DFT results

r²SCAN+rVV10 run on monoclinic GaSe2 in Pm finished: atomic volume = 25.1 Å³/atom
DFT-r2SCAN run on V2PtN in P63/mmc finished: electric field gradient V_zz at V = -0.53 ×10²¹ V/m², quadrupole asymmetry parameter for vanadium = 0.00, V NQCC (absolute value) = 0.671 MHz, position of the highest-frequency peak in the vanadium NQR spectrum = 0.144 MHz, electric field gradient V_zz at N = 0.06 ×10²¹ V/m², quadrupole asymmetry parameter for nitrogen = 0.00
DFT-HSE06 run on CuPtTeO6 in C2/c finished: calculated E_g^dir = 2.64 eV, calculated fundamental gap including spin–orbit effects = 2.53 eV
DFT-r2SCAN run on tetragonal BaGePtSi2 in I4mm finished: unscreened intraband plasma energy = 4.52 eV, lowest bare plasma energy over all polarisations = 3.54 eV, lowest bulk plasmon energy = 13.03 eV, percentage of solar radiation absorbed by an opaque slab = 43 %, luminous transmittance T_lum for a 10 nm thin film = 31 %, width of the energy range where the principal components of Re ε differ in sign = 0.00 eV
PBEsol+DMFT run on tetragonal CGeMn3 in I4/mcm finished: long-time d-shell moment in the paramagnet (maximum over sites) = 1.025 μ_B, largest instantaneous d-electron local moment = 2.223 μ_B, quasiparticle mass renormalization = 2.586
DFT-r2SCAN run on monoclinic AgAu2Sn4 in C2/m finished: reflectivity at 450 nm = 76 %, reflectivity at 550 nm = 76 %, reflectivity at 633 nm = 75 %, reflectivity at 650 nm = 75 %
r²SCAN+rVV10 run on monoclinic Cu3Ga3Se2Te4 in C2 finished: C11 = 88.2 GPa, C12 = 49.7 GPa, C13 = 47.4 GPa, C22 = 86.2 GPa, C23 = 49.6 GPa, C33 = 88.8 GPa
r²SCAN+SOC run on monoclinic Bi2CoRhZr2 in Pm finished: VB spin splitting = 0.00 meV, VB spin-splitting coefficient α = 0.06 eV Å, CB spin splitting = 19 meV, conduction-band spin-splitting constant α = 0.16 eV Å
GFN1-xTB (tight binding) run on rhombohedral AlAs5BGa3 in R3m finished: Voigt–Reuss–Hill shear modulus = 30.64 GPa, E_Hill = 80.34 GPa, single-crystal elastic constant C11 = 112.9 GPa, single-crystal elastic constant C12 = 55.79 GPa, single-crystal elastic constant C13 = 40.29 GPa, single-crystal elastic constant C33 = 139.8 GPa
r²SCAN+SOC run on rhombohedral Bi3Mg2O14Sb3 in R-3m, electrons finished: S at carrier concentration 1e+18 cm⁻³ and T = 300 K = -485 μV/K, S at carrier concentration 1e+19 cm⁻³ and T = 300 K = -290 μV/K, S at carrier concentration 1e+20 cm⁻³ and T = 300 K = -123 μV/K, S at carrier concentration 1e+21 cm⁻³ and T = 300 K = -68 μV/K
r²SCAN+U run on (10-14) rhombohedral La2NiO6Zn surface in R-3, no spin finished: surface IP = 6.40 eV
HSEsol run on ZrNb2Si2C5 in P3m1 finished: minimum optical phonon frequency ω_min at the Γ point (imaginary modes negative) = 35.79 1/cm
r²SCAN+rVV10 run on rock-salt GaTe in Fm-3m finished: shear modulus μ = 25 GPa, elastic modulus (E) = 66 GPa
r²SCAN+rVV10 run on orthorhombic BeTe2Zn in Pna21 finished: Bader partial charge averaged over Zn sites = 0.59 e, Bader partial charge averaged over Be sites = 1.55 e, Bader partial charge averaged over Te sites = -1.07 e
DFT-r2SCAN run on alpha-MoO4Zn finished: frequency of the most intense Raman mode = 978 1/cm, integrated intensity of the strongest Raman line as a percentage of the total = 20, scattering efficiency per unit path length and solid angle of the strongest Raman peak = 220 ×10⁻⁹ per cm per sr, total Raman efficiency S_tot = 1100 ×10⁻⁹ per cm per sr, Tr(ε_∞)/3 = 3.55
DFT-r2SCAN run on rhombohedral LuMg3Rh4 in R-3m finished: Lu 5d partial density of states at the Fermi level per eV per Lu atom = 0.25, Lu 4f partial density of states at the Fermi level per eV per Lu atom = 0.005, Rh 4d partial density of states at the Fermi level per eV per Rh atom = 0.56
DFT-r2SCAN run on monoclinic HoK3O8P2 in P21/m, at 300 K finished: phonon thermal conductivity (κ_ph) = 1.4 W/mK, lattice thermal conductivity κ_pure of isotopically pure material = 1.4 W/mK, κ_lat (grain size 100 nm) = 1.2 W/mK, phonon thermal diffusivity D_ph = 0.64 mm²/s, isochoric heat capacity per unit volume = 2.18 MJ/(m³ K)
DFT-r2SCAN run on Au8In3Sn in Cm finished: C44 = 18.3 GPa, C55 = 10.0 GPa, C66 = 18.8 GPa, C15 = -9.2 GPa, C25 = 2.2 GPa, C35 = 5.2 GPa
DFT-r2SCAN run on cubic CaCrH6Na in F-43m finished: energy above hull (E_hull) = 0.0 meV/atom, cohesive energy E_c = 2.66 eV atom⁻¹, ρ_calc = 2.13 g/cm3
r²SCAN+U run on monoclinic Ag5F12Fe2 in C2/m finished: C11 = 95.9 GPa, C12 = 58.6 GPa, C13 = 46.4 GPa, C22 = 121 GPa, C23 = 39.4 GPa, C33 = 54.2 GPa
r²SCAN+rVV10 run on P4mm BaTiO3(100) on Pnma BaCu2Se2(001), fit 2 finished: work of separation per unit area = 0.925 J/m^2, minimum atom–atom distance between film and substrate = 2.57 angstrom, interface dipole potential step ΔV = 1.08 eV
DFT-r2SCAN run on Sr2La2MgMnO8 in C2/m finished: mean local plus induced spin moment per Mn atom = 2.95 μ_B
DFT-r2SCAN run on tetragonal BCuO2 in I-42d, substitutional Al on the B site, 1 in 10 finished: substitution energy = -1.87 eV
MACE-MPA-0 (machine-learned potential) run on LaAgSi in I41md finished: minimum optical phonon frequency ω_min at the Γ point (imaginary modes negative) = 65.40 1/cm